Simulation summary

Task: estimate the DFT-PBE result for plumbous iodide [Fd-3m, no. 227].
Answer: cell volume 2327 Å³ and number of formula units Z 16

Task: estimate the DFT (r2SCAN) result for Sc₂RuCo [Fm-3m, no. 225].
Answer: cell volume 249.8 Å³ and number of formula units Z 4

Q: What does DFT (r2SCAN) give for FeNiGe4 [I4/mcm]?
A: The cell volume is 346.3 Å³ and the number of formula units Z is 4.

Task: estimate the PET-MAD-S 1.6+D3(BJ) (machine-learned potential) result for In₃Al₄P₅As₂ [Cm, no. 8].
Answer: cell volume 641.9 Å³ and number of formula units Z 2